Computed values

Compound & Symmetry & System & Functional & Result \\
\hline
Eu(NH$_3$)$_2$(BH$_4$)$_2$ & Pbcn & - & r²SCAN+rVV10 & average volume per atom 8.8 Å^3/atom \\
α-Ca$_2$P$_2$O$_7$ & - & point defect v$_\text{Ca}^{0}$, Wyckoff 4e, x = 0.35, y = 0.11, z = 0.59, calcium-rich growth conditions & r²SCAN & energy of formation with atoms fixed at their unrelaxed positions 11.97 eV; ΔM$_{tot}$ 2 μB \\
Mg$_3$RhAu$_2$Ga$_3$ & P-62m & - & r²SCAN & dip position in the reflection spectrum 480 nm; dip reflectance 48 % \\
La$_2$Ni$_3$GaSi$_4$ & P-4m2 & - & r²SCAN & La-5d N(E$_F$) per eV per La atom 0.47; La-4f N(E$_F$) per eV per La atom 0.079; Ni-3d N(E$_F$) per eV per Ni atom 0.39; Ga-4s N(E$_F$) per eV per Ga atom 0.039; Ga-4p N(E$_F$) per eV per Ga atom 0.12; Si-3p N(E$_F$) per eV per Si atom 0.25 \\